DFT results

cubic In4BiP3 (space group P-43m) was studied in PET-OMAD-S (machine-learned potential), where its unit cell volume equals 225.0 Å³ and its number of formula units Z equals 1. Within GGA-PBE, LiAu7O4 (space group C2/m) is found to have a unit cell volume (24 atoms) of 417.7 Å³ and a volume per atom of 17.40 Å³.